Computed values

With r2SCAN, we obtain for Ag1 F8 Li2 Si1 in Cmmm a cell volume (Z = 2) of 261.6 Å³. Calculations on Li$_{5}$GaGe$_{2}$O$_{8}$ in P2$_{1}$, no. 4 with r2SCAN yield a cell volume of 345.3 Å³ and a number of atoms in the cell of 32. Calculations on La$_{3}$Rh$_{2}$In$_{3}$ in C2/m, no. 12 with r2SCAN yield a unit cell volume of 417.9 Å³ and a number of atoms in the cell of 16. Calculations on BaAuAlGe$_{2}$ in I4mm, no. 107 with MACE-MPA-0 (machine-learned potential) yield a conventional cell volume of 234.8 Å³ and a number of atoms in the cell of 10. With PBEsol, we obtain for La3AlO in Pm-3m a cell volume of 122.7 Å³ and a number of formula units Z of 1. With HISS+SOC, we obtain for SrCuSb in P63/mmc a cell volume of 157.5 Å³ and a number of atoms in the cell of 6. Calculations on WP (tungsten phosphide) in P$\bar{6}$m2, no. 187 with r²SCAN-L yield a cell volume V of 29.27 Å³ and a number of formula units Z of 1. With B3LYP, we obtain for tetragonal zinc phosphide a unit cell volume (40 atoms) of 792.8 Å³. Calculations on ScIn$_{2}$Cu$_{3}$O$_{6}$ in C2/m, no. 12 with MACE-MPA-0 (machine-learned potential) yield a unit cell volume (Z = 2) of 336.8 Å³. With r²SCAN+U, we obtain for VW$_{2}$O$_{6}$ in P4$_{2}$/mnm, no. 136 a unit-cell volume of 201.1 Å³ and a number of formula units Z of 2. Calculations on Cr$_{8}$Ta in I4/mmm, no. 139 with r2SCAN yield a unit cell volume (18 atoms) of 216.3 Å³. Calculations on HfPt in P4/nmm, no. 129 with r²SCAN+SOC yield a unit cell volume (Z = 2) of 75.31 Å³ and a volume per atom of 18.83 Å³. Calculations on CaBaZr2O6 in Amm2 with PBE yield a volume of the unit cell of 293.5 Å³ and a number of formula units Z of 2. With r²SCAN+rVV10, we obtain for Hf3TiSe8 in R-3m a volume of the conventional unit cell (hexagonal axes) of 905.0 Å³, a number of formula units Z of 3 and a volume per atom of 25.14 Å³. With r2SCAN, we obtain for GaZr$_{2}$NbO$_{8}$ in I$\bar{4}$2m, no. 121 a unit cell volume (24 atoms) of 256.3 Å³. With r2SCAN, we obtain for Zn$_{3}$In$_{2}$O$_{6}$ in P2$_{1}$/m, no. 11 a cell volume of 551.3 Å³ and a number of formula units Z of 4. Calculations on Nb$_{5}$Te$_{4}$ in I4/m, no. 87 with r2SCAN yield a unit-cell volume of 399.4 Å³ and a number of atoms in the cell of 18. Calculations on In$_{2}$NP in Cm, no. 8 with r2SCAN yield a conventional cell volume (Z = 6) of 484.6 Å³. With r2SCAN, we obtain for NbAl$_{6}$ in C2/m, no. 12 a unit cell volume (14 atoms) of 228.7 Å³. Calculations on MgCd$_{2}$Se$_{3}$ in Cmc2$_{1}$, no. 36 with r2SCAN yield a volume of the unit cell of 671.2 Å³ and a number of atoms in the cell of 24. With r2SCAN, we obtain for GdTiSbO$_{6}$ in P312, no. 149 a cell volume V of 115.0 Å³ and a number of atoms in the cell of 9. With r2SCAN, we obtain for PdSi$_{2}$ in Pnnm, no. 58 a unit-cell volume (Z = 2) of 95.11 Å³ and a volume per atom of 15.85 Å³. Calculations on Cd$_{2}$ZnTe$_{3}$ in I$\bar{4}$m2, no. 119 with PBE yield a cell volume (12 atoms) of 406.2 Å³. With r2SCAN, we obtain for Cu$_{5}$Au$_{6}$ in Immm, no. 71 a cell volume V (22 atoms) of 336.4 Å³.